Calculations on ScV(PO4)2 (C2/m, #12) with r2SCAN+U yield a unit cell volume of 270.0 Å³, a number of atoms in the cell of 24 and a volume per atom of 11.25 Å³. With MACE-MPA-0 (machine-learned potential), we obtain for FeRu3Ga4 (P4/mmm, #123) a unit cell volume of 110.7 Å³, a number of atoms in the cell of 8 and a volume per atom of 13.84 Å³.